Calculated properties

Crystal, Symmetry, Method, Hole mass (in the ab plane) [m_e], Hole mass (along c) [m_e]
CaPaMo2O8, "I-4, No. 82", r²SCAN+U, 3.2, 2.0